Computed values

compound, space group, case, functional, remark, result
Ca3TeO6 (calcium orthotellurate), P2_1/c, electrons as charge carriers, r2SCAN with spin–orbit coupling, -, maximum power factor per unit relaxation time (PF/τ) at 300 K 5.0 ×10¹⁰ W/(m K² s); maximum power factor per unit relaxation time (PF/τ) at 600 K 19 ×10¹⁰ W/(m K² s); maximum power factor per unit relaxation time (PF/τ) at 900 K 32 ×10¹⁰ W/(m K² s)
InAlSb2, R3m, holes, HSE06 with spin–orbit coupling, -, maximum power factor per unit relaxation time (PF/τ) at 300 K 4.2 ×10¹⁰ W/(m K² s); maximum power factor per unit relaxation time (PF/τ) at 600 K 14 ×10¹⁰ W/(m K² s); maximum power factor per unit relaxation time (PF/τ) at 900 K 27 ×10¹⁰ W/(m K² s)
tungstenite (tungsten disulfide), P6_3/mmc, holes in the valence band, HSE06 with spin–orbit coupling, -, maximum power factor per unit relaxation time (PF/τ) for Seebeck magnitudes ≥ 100 μV/K at 300 K 3.1 ×10¹⁰ W/(m K² s); maximum power factor per unit relaxation time (PF/τ) for Seebeck magnitudes ≥ 100 μV/K at 600 K 11 ×10¹⁰ W/(m K² s)
KYP2O7 (potassium yttrium pyrophosphate), Cmcm, holes in the valence band, HSE06 with spin–orbit coupling, -, maximum power factor per unit relaxation time (PF/τ) at 300 K 13 ×10¹⁰ W/(m K² s); maximum power factor per unit relaxation time (PF/τ) at 600 K 24 ×10¹⁰ W/(m K² s); maximum power factor per unit relaxation time (PF/τ) at 900 K 26 ×10¹⁰ W/(m K² s)
ScTiSbO6, P-31c, electrons, r2SCAN with spin–orbit coupling, -, maximum power factor per unit relaxation time (PF/τ) at 300 K 17 ×10¹⁰ W/(m K² s); maximum power factor per unit relaxation time (PF/τ) at 600 K 34 ×10¹⁰ W/(m K² s); maximum power factor per unit relaxation time (PF/τ) at 900 K 35 ×10¹⁰ W/(m K² s)
TmNbO4, C2/c, holes, HSE06, -, maximum power factor per unit relaxation time (PF/τ) for Seebeck magnitudes ≥ 100 μV/K at 300 K 9.3 ×10¹⁰ W/(m K² s)
Ga3CuAs2Te2, P-4m2, electrons as charge carriers, HSE06 with spin–orbit coupling, -, maximum power factor per unit relaxation time (PF/τ) for Seebeck magnitudes ≥ 100 μV/K at 300 K 4.6 ×10¹⁰ W/(m K² s); maximum power factor per unit relaxation time (PF/τ) for Seebeck magnitudes ≥ 100 μV/K at 600 K 15 ×10¹⁰ W/(m K² s); maximum power factor per unit relaxation time (PF/τ) for Seebeck magnitudes ≥ 100 μV/K at 900 K 46 ×10¹⁰ W/(m K² s)
AlRhO3, P63/mmc, electrons, r2SCAN with spin–orbit coupling, -, maximum power factor per unit relaxation time (PF/τ) at 300 K 27 ×10¹⁰ W/(m K² s); maximum power factor per unit relaxation time (PF/τ) at 600 K 53 ×10¹⁰ W/(m K² s); maximum power factor per unit relaxation time (PF/τ) at 900 K 61 ×10¹⁰ W/(m K² s)
BaCuScS3, Cmcm, holes, r2SCAN with spin–orbit coupling, "The undoped crystal's own electrons and holes change the coefficient by 10 μV/K or more up to 10¹⁸ per cm³ at 900 K, and the second set's often at heavier doping and lower temperature too. Those values hang on the gap, and on giving electrons and holes the same relaxation time. r2SCAN usually makes a gap too narrow. HSE06 gives these bands a gap of 1.76 eV", maximum power factor per unit relaxation time (PF/τ) at 300 K 7.1 ×10¹⁰ W/(m K² s); maximum power factor per unit relaxation time (PF/τ) at 600 K 19 ×10¹⁰ W/(m K² s); maximum power factor per unit relaxation time (PF/τ) at 900 K 30 ×10¹⁰ W/(m K² s)
CaCuAsO4, Imma, electrons, HSE06 with spin–orbit coupling, -, maximum power factor per unit relaxation time (PF/τ) at 300 K 3.7 ×10¹⁰ W/(m K² s); maximum power factor per unit relaxation time (PF/τ) at 600 K 10 ×10¹⁰ W/(m K² s); maximum power factor per unit relaxation time (PF/τ) at 900 K 18 ×10¹⁰ W/(m K² s)
La2OTe2, Ibam, electrons as charge carriers, HSE06 with spin–orbit coupling, -, maximum power factor per unit relaxation time (PF/τ) at 300 K 2.7 ×10¹⁰ W/(m K² s); maximum power factor per unit relaxation time (PF/τ) at 600 K 7.4 ×10¹⁰ W/(m K² s); maximum power factor per unit relaxation time (PF/τ) at 900 K 13 ×10¹⁰ W/(m K² s)
pyrite-type platinum dibismuthide, -, electrons as charge carriers, HSE06 with spin–orbit coupling, -, maximum power factor per unit relaxation time (PF/τ) at 300 K 2.1 ×10¹⁰ W/(m K² s); maximum power factor per unit relaxation time (PF/τ) at 600 K 7.1 ×10¹⁰ W/(m K² s); maximum power factor per unit relaxation time (PF/τ) at 900 K 12 ×10¹⁰ W/(m K² s)
AgSbF6, Ia-3, holes, r2SCAN with spin–orbit coupling, "The holes are so heavy that they may hop rather than move in bands, which the calculation assumes", maximum power factor per unit relaxation time (PF/τ) at 300 K 5.4 ×10¹⁰ W/(m K² s); maximum power factor per unit relaxation time (PF/τ) at 600 K 4.8 ×10¹⁰ W/(m K² s); maximum power factor per unit relaxation time (PF/τ) at 900 K 4.1 ×10¹⁰ W/(m K² s)
CsCa(NO2)3, R3, holes, HSE06 with spin–orbit coupling, "The holes are so heavy that they may hop rather than move in bands, which the calculation assumes", maximum power factor per unit relaxation time (PF/τ) at 300 K 13 ×10¹⁰ W/(m K² s); maximum power factor per unit relaxation time (PF/τ) at 600 K 14 ×10¹⁰ W/(m K² s); maximum power factor per unit relaxation time (PF/τ) at 900 K 14 ×10¹⁰ W/(m K² s)
Sc2GeTe4, C2/m, electrons as charge carriers, r2SCAN with spin–orbit coupling, "The undoped crystal's own electrons and holes change the coefficient by 10 μV/K or more up to 10¹⁹ per cm³ at 600 K and up to 10²⁰ at 900 K, and the second set's often at heavier doping and lower temperature too. Those values hang on the gap, and on giving electrons and holes the same relaxation time. r2SCAN usually makes a gap too narrow. HSE06 gives these bands a gap of 0.66 eV", maximum power factor per unit relaxation time (PF/τ) at 300 K 15 ×10¹⁰ W/(m K² s); maximum power factor per unit relaxation time (PF/τ) at 600 K 35 ×10¹⁰ W/(m K² s); maximum power factor per unit relaxation time (PF/τ) at 900 K 53 ×10¹⁰ W/(m K² s)
HfCa6S8, Fm-3m, holes in the valence band, HSE06 with spin–orbit coupling, -, maximum power factor per unit relaxation time (PF/τ) for Seebeck magnitudes ≥ 100 μV/K at 300 K 7.6 ×10¹⁰ W/(m K² s)
GaSrAsO, P6_3mc, holes in the valence band, r2SCAN with spin–orbit coupling, -, maximum power factor per unit relaxation time (PF/τ) for Seebeck magnitudes ≥ 100 μV/K at 300 K 4.0 ×10¹⁰ W/(m K² s); maximum power factor per unit relaxation time (PF/τ) for Seebeck magnitudes ≥ 100 μV/K at 600 K 23 ×10¹⁰ W/(m K² s)
In7AlAs8, F-43m, holes, HSE06 with spin–orbit coupling, -, maximum power factor per unit relaxation time (PF/τ) at 300 K 7.2 ×10¹⁰ W/(m K² s); maximum power factor per unit relaxation time (PF/τ) at 600 K 25 ×10¹⁰ W/(m K² s); maximum power factor per unit relaxation time (PF/τ) at 900 K 45 ×10¹⁰ W/(m K² s)
Sn3SeS3, P2_1/m, electrons as charge carriers, r2SCAN with spin–orbit coupling, "The undoped crystal's own electrons and holes change the coefficient by 10 μV/K or more up to 10¹⁹ per cm³ at 300 K, up to 10²⁰ at 600 K and up to 10²⁰ at 900 K, and the second set's often at heavier doping and lower temperature too. Those values, of which some even have their sign reversed, hang on the overlap, and on giving electrons and holes the same relaxation time. r2SCAN can close a real gap. HSE06 gives these bands a gap of 0.20 eV", maximum power factor per unit relaxation time (PF/τ) at 300 K 16 ×10¹⁰ W/(m K² s); maximum power factor per unit relaxation time (PF/τ) at 600 K 32 ×10¹⁰ W/(m K² s); maximum power factor per unit relaxation time (PF/τ) at 900 K 39 ×10¹⁰ W/(m K² s)
In3Ru, P4_2/mnm, holes in the valence band, r2SCAN with spin–orbit coupling, "The undoped crystal's own electrons and holes change the coefficient by 10 μV/K or more up to 10¹⁹ per cm³ at 600 K and up to 10²⁰ at 900 K, and the second set's often at heavier doping and lower temperature too. Those values hang on the gap, and on giving electrons and holes the same relaxation time. HSE06 gives these bands a gap of 0.56 eV", maximum power factor per unit relaxation time (PF/τ) at 300 K 9.2 ×10¹⁰ W/(m K² s); maximum power factor per unit relaxation time (PF/τ) at 600 K 27 ×10¹⁰ W/(m K² s); maximum power factor per unit relaxation time (PF/τ) at 900 K 42 ×10¹⁰ W/(m K² s)
NaCl-type silver(I) fluoride, -, electrons as charge carriers, HSE06 with spin–orbit coupling, -, maximum power factor per unit relaxation time (PF/τ) at 300 K 2.7 ×10¹⁰ W/(m K² s); maximum power factor per unit relaxation time (PF/τ) at 600 K 7.7 ×10¹⁰ W/(m K² s); maximum power factor per unit relaxation time (PF/τ) at 900 K 14 ×10¹⁰ W/(m K² s)
In3ScS6, R3, holes in the valence band, HSE06 with spin–orbit coupling, -, maximum power factor per unit relaxation time (PF/τ) at 300 K 16 ×10¹⁰ W/(m K² s); maximum power factor per unit relaxation time (PF/τ) at 600 K 39 ×10¹⁰ W/(m K² s); maximum power factor per unit relaxation time (PF/τ) at 900 K 50 ×10¹⁰ W/(m K² s)
IrTaO4, I41md, holes, HSE06 with spin–orbit coupling, -, maximum power factor per unit relaxation time (PF/τ) at 300 K 9.9 ×10¹⁰ W/(m K² s); maximum power factor per unit relaxation time (PF/τ) at 600 K 21 ×10¹⁰ W/(m K² s); maximum power factor per unit relaxation time (PF/τ) at 900 K 27 ×10¹⁰ W/(m K² s)
CuGeON, Pmc2_1, holes in the valence band, r2SCAN with spin–orbit coupling, "The undoped crystal's own electrons and holes change the coefficient by 10 μV/K or more up to 10¹⁸ per cm³ at 900 K, and the second set's often at heavier doping and lower temperature too. Those values hang on the gap, and on giving electrons and holes the same relaxation time. r2SCAN usually makes a gap too narrow. HSE06 gives these bands a gap of 2.30 eV", maximum power factor per unit relaxation time (PF/τ) at 300 K 8.6 ×10¹⁰ W/(m K² s); maximum power factor per unit relaxation time (PF/τ) at 600 K 18 ×10¹⁰ W/(m K² s); maximum power factor per unit relaxation time (PF/τ) at 900 K 29 ×10¹⁰ W/(m K² s)